| compound | symmetry | system | functional | remark | result | observed |
|---|---|---|---|---|---|---|
| orthorhombic WPuN3 | Ama2, orthorhombic | - | DFT (r2SCAN) | - | magnetization M 0.00 μB per atom | - |
| monoclinic Au2La8C | C2/m, monoclinic | - | DFT (r2SCAN) | - | C46 -4.5 GPa | - |
| AuSn5Se4 | I4/mmm | - | r2SCAN+rVV10 | - | interband contribution to ε2 at 3 eV 18; interband contribution to ε2 at 5 eV 4.4 | - |
| monoclinic In2GeSe4 | C2/m, monoclinic | - | r2SCAN+rVV10 | - | ΔE_hull 64 meV/atom; cohesive energy per atom 3.38 eV atom⁻¹; volumetric mass density 5.89 g cm⁻³ | - |
| fluorite calcium fluoride | - | Y_{Ca}-V_{Ca} | hybrid DFT (HSE06) | - | (−/0) CTL above the VBM 1.53 eV; (−/0) CTL below the CBM 7.92 eV | - |
| α-tin monoxide | P4/nmm, tetragonal | F_{O}-In_{Sn} | DFT (r2SCAN) | - | binding energy of the complex for F_{O}⁺ + In_{Sn}⁻ -> (F_{O}–In_{Sn})⁰ (isolated defects minus complex) 0.37 eV | - |
| rhombohedral Ca3GeN3 | R-3, rhombohedral | - | DFT (r2SCAN) | - | phonon cutoff frequency 681 cm⁻¹; zone-center wavenumber νLO of the highest longitudinal mode 681 cm⁻¹; average phonon frequency ⟨ω⟩ 312 cm⁻¹; Debye temperature from the mean phonon frequency 599 K; largest phonon band gap 75 cm⁻¹; ZPE 58.0 meV/atom | - |
| TbErAg2S4 | Cmm2 | - | DFT (r2SCAN) | - | E(VB) − E(VB−1) 0.45 eV | - |
| Co7Sn8 | P2/m | - | DFT (r2SCAN) | - | volume per atom 17.1 Å^3/atom | - |
| cubic TmMg(110)/monoclinic Nb2O5(100) Schottky contact | - | - | r2SCAN+rVV10 with HSE06 band edges | this method failed a lab check: a barrier's change between two metals on one substrate; 4f levels left out | ΦBn 0.465 eV; ΦBp 3.64 eV | - |
| La2TiCuAs2O2 | P-4m2 | - | hybrid DFT (HSE06) | - | calculated band gap Eg 0.00 eV | - |
| monoclinic AlCdLiTe3 | Cm, monoclinic | - | DFT (PBEsol) | without LO-TO splitting | highest Γ-point phonon frequency 354 cm⁻¹ | - |
| film of a-Y0.7Ca0.3O1.35 on GaN | - | - | r2SCAN with hybrid band edges | a learned potential made the glass; this method failed a lab check: barrier for electrons | electron injection barrier 1.587 eV | - |
| monoclinic ordered MgHf0.5Zr0.5 | P21/m, monoclinic | - | DFT (r2SCAN) | - | interband contribution to ε2 at 3 eV 12; interband contribution to ε2 at 5 eV 4.9 | - |
| orthorhombic Ga4IrY | Pmma, orthorhombic | - | DFT (r2SCAN) | - | real part of the dielectric constant at a wavelength of 633 nm 7.3; imaginary part of the dielectric function at 633 nm 32 | - |
| AgBiRuO4 | Pnma | - | r2SCAN+rVV10 | - | maximum atomic magnetic moment μ_max 1.08 μ_B; magnetic polarization J 0.00 T; energy of the lowest non-ferromagnetic order relative to the ferromagnetic state -28 meV per magnetic atom | - |
| trigonal sulfur | P3221, trigonal | P = 0.5 GPa | DFT (LDA) | - | calculated band gap Eg 2.05 eV | S (Fddd) at ambient pressure: band gap 2.6 eV (300 K) |
| AgAuP3 | C2/m | - | r2SCAN + spin-orbit coupling | The undoped crystal's own electrons and holes change the coefficient by 10 μV/K or more up to 10¹⁸ per cm³ at 300 K, up to 10¹⁹ at 600 K and up to 10²⁰ at 900 K, and the second set's often at heavier doping and lower temperature too. Those values, of which some even have their sign reversed, hang on the gap, and on giving electrons and holes the same relaxation time. r2SCAN usually makes a gap too narrow. HSE06 gives these bands a gap of 0.56 eV | ni(300 K) 1.9e+17 cm⁻³; ni(600 K) 3.2e+18 cm⁻³; ni(900 K) 1.1e+19 cm⁻³ | - |
| n = 2 Ruddlesden–Popper Ti2Sr3O7 | - | O_{i} | r2SCAN with HSE06 band edges | - | (0/+) CTL above the VBM 0.83 eV; (0/+) CTL below the CBM 2.61 eV; (2−/0) CTL above the VBM 2.33 eV; (2−/0) CTL below the CBM 1.11 eV | - |
| In3Ga2BSb6 | P3m1 | -2% biaxial strain in the (11-20) plane | PET-OMat-S (machine-learned potential) | - | volume per atom 30.5 Å^3/atom | - |
| monoclinic C9H21Bi | Pc, monoclinic | - | hybrid DFT (HSE06) | - | calculated band gap Eg 4.70 eV | - |
| cubic chromium monocarbide | Fm-3m, cubic | - | r2SCAN+rVV10 | - | magnetization M 0.93 μB per atom | - |
| orthorhombic ordered Ta0.25Nb0.75Mo | Pmmm, orthorhombic | - | DFT (r2SCAN) | - | electric field gradient (EFG) Vzz at tantalum nuclei -1.74 ×10²¹ V/m²; quadrupole asymmetry parameter for tantalum 0.23; unsigned quadrupole coupling constant (QCC) of Ta 133 MHz; position of the highest-frequency peak in the tantalum NQR spectrum 28.4 MHz | - |
| orthorhombic InScZnTe3 | Pnma, orthorhombic | - | r2SCAN+rVV10 | - | unsigned quadrupole coupling constant (QCC) of Sc 2.90 MHz; position of the highest-frequency peak in the scandium NQR spectrum 0.563 MHz; electric field gradient (EFG) Vzz at indium nuclei 4.59 ×10²¹ V/m²; quadrupole asymmetry parameter for indium 0.05; unsigned quadrupole coupling constant (QCC) of In 85.7 MHz; position of the highest-frequency peak in the indium NQR spectrum 14.3 MHz | - |